First-principles data

When a CdGa4Bi4S(010) slab in R3m, rhombohedral (film 4.4 angstroms in thickness) is calculated with DFT-r2SCAN, the mean distance to the nearest neighbour is 2.592 Å, the distance between the film's outermost nuclei is 3.018 Å and the shortest distance between two atoms is 2.251 Å.